DFT results

r²SCAN run on KZnB3O6 in P-1, No. 2 finished: rms displacement at 298 K (B, a) = 0.097 Å, rms displacement at 298 K (B, b) = 0.089 Å, rms displacement at 298 K (B, c) = 0.088 Å, rms displacement at 298 K (O, a) = 0.119 Å, rms displacement at 298 K (O, b) = 0.099 Å, rms displacement at 298 K (O, c) = 0.100 Å